Calculated properties

With r2SCAN+rVV10, we obtain for the β-YF3-type YF₃(010)–Cu₃Au(111) interface (remark: this method failed a lab check: a work of adhesion's change between two substrates) a work of separation of 0.39 J/m², a work of adhesion (at most twice the metal's surface energy) of 0.39 J/m² and a contact angle of 139 degrees.
With r2SCAN meta-GGA, we obtain for BePd on AlN(000-1) an interface energy of 1.12 J/m².
Calculations on moganite (SiO₂) (temperature: 600 K) with r2SCAN meta-GGA yield a cubic forces at classical thermal displacements percent of harmonic of 19, a four phonon percent of heat carrying phonons scattering of 31 and a tunnelling percent of conductivity of 26.
With mBEEF, we obtain for In₄Al₂P₃Sb₃ (space group P3m1) (+1.6% [112̄0] uniaxial strain) an energy relative to the unstrained cell of 1.220 meV/atom and a uniaxial stress, positive in tension of 1.118 GPa.
Calculations on CrSnF4 (space group C2/c) with r2SCAN+U shifted to the HSE06 gap yield a refractive index at long wavelengths of 1.77, an electronic permittivity of 3.14, a refractive index at 589 nm of 1.83, a birefringence at long wavelengths of 0.099, a birefringence at 589 nm of 0.121 and a Abbe number of 17.
With HSE06 hybrid DFT, we obtain for Zn₂SiO₄-III (space group Pnma) ((010) in-plane biaxial strain of +0.5%) a calculated band gap of 4.7 eV. In the lab, unstrained Zn2SiO4 (willemite, R-3) shows a band gap of 5.4 eV.
With r2SCAN meta-GGA, we obtain for rocksalt YP an absorption of a small sphere in water (400 to 700 nm) of 12 μm²/μm³ and an absorption of a small sphere in water (700 to 1350 nm) of 4.1 μm²/μm³.
Calculations on OsIr₃ (space group P6₃/mmc) with r2SCAN meta-GGA yield a shear modulus of 155 GPa and a Young's modulus of 412 GPa.
With PET-OMat-S (machine-learned potential), we obtain for U2RhIn8 (space group P4/mmm) (remark: not the ground state) a formation energy of -0.1 eV/atom.
Calculations on Mg₂NiPt₉ (space group P4/mmm) with r2SCAN meta-GGA yield a net magnetic moment of 0.0 μB/atom.
With r2SCAN+rVV10, we obtain for Ge₇Se₆₂Te₃₁ glass (remark: a learned potential made the glass) a harmonic heat capacity (500 K) of 0.263 J/(g K) and a harmonic heat capacity (600 K) of 0.264 J/(g K).
Calculations on C₂₆H₄₀O₂ (space group P1̄) with r2SCAN+rVV10 yield an energy above hull of 90 meV/atom, a cohesive energy of 4.58 eV/atom and a density of 1.21 g/cm³.
Calculations on Pd₈AlSi₂ (space group C2/m) with r2SCAN meta-GGA yield an elastic constant (C11) of 201 GPa, an elastic constant (C12) of 143 GPa, an elastic constant (C13) of 137 GPa, an elastic constant (C22) of 243 GPa, an elastic constant (C23) of 175 GPa and an elastic constant (C33) of 212 GPa.
With r2SCAN meta-GGA, we obtain for Sr2NiIrAl4 (space group Amm2) a field gradient Vzz (Ni) of 2.52 ×10²¹ V/m², a field gradient's asymmetry (Ni) of 0.84, a quadrupole coupling size (Ni) of 9.86 MHz and a highest NQR line (Ni) of 5.48 MHz.
With HSE06 hybrid DFT, we obtain for an O vacancy next to substitutional C on the O site (V_O–C_O) in bixbyite In₂O₃ a binding energy (positive if they attract) (C_O(+2) + v_O(+1) + 3 e⁻ → C_O–v_O(0)) of 1.59 eV.
With r2SCAN meta-GGA, we obtain for ordered Hf₀.₅Ti₁.₅C (space group P3̄m1) a bulk modulus of 142 GPa.